Simulation summary

WC (F-43m, #216) | r2SCAN meta-GGA | cell volume (Z = 4) 102.9 Å³ | volume per atom 12.86 Å³